[r²SCAN and r²SCAN+rVV10] tetragonal AgAlIn4Se8 in P-42m (remark: signs depend on the cell's orientation): r41 = 5.13 pm/V, r63 = 4.03 pm/V